hybrid DFT (HSE06) gives Sc4AlGaN2 (space group P-6m2, #187) a volume of the unit cell of 127.2 Å³ and a number of formula units Z of 1.
DFT-PBEsol predicts that Pd5Ag2Bi (space group I4/mmm) has a unit cell volume of 257.8 Å³ and a number of formula units Z of 2.
DFT (r2SCAN) predicts that KCr15S24 (space group P2, #3) has a unit cell volume (40 atoms) of 822.0 Å³ and a volume per atom of 20.55 Å³.
DFT (r2SCAN) predicts that Zr4BeN2 (space group Cmcm) has a cell volume V of 418.9 Å³ and a number of atoms in the cell of 28.
DFT-PBEsol gives Al3BSb3As (space group Amm2) a unit cell volume (Z = 2) of 393.9 Å³ and a volume per atom of 24.62 Å³.
SOGGA gives PdCu4Ag2In2 (space group C2/m, #12) a unit cell volume (18 atoms) of 265.7 Å³.
DFT-PBEsol predicts that ThFe4Al8 (space group I4/mmm) has a conventional cell volume of 378.5 Å³, a number of formula units Z of 2 and a volume per atom of 14.56 Å³.
PET-OMat-S (machine-learned potential) gives W2Te (space group P-3m1, #164) a unit-cell volume of 168.0 Å³ and a number of atoms in the cell of 9.
DFT-PBE gives PtCoTaAs3 (space group Pmc2_1, #26) a unit cell volume (12 atoms) of 191.3 Å³.
DFT (r2SCAN) gives Cs2S2O6 (space group P63mc) a volume of the unit cell of 407.4 Å³, a number of atoms in the cell of 20 and a volume per atom of 20.37 Å³.
DFT (r2SCAN) predicts that Ba3GaSn2O9 (space group P-3m1, #164) has a unit-cell volume of 205.8 Å³ and a number of formula units Z of 1.
DFT-PBE predicts that MgAg2La (space group Fm-3m) has a unit cell volume (16 atoms) of 383.4 Å³.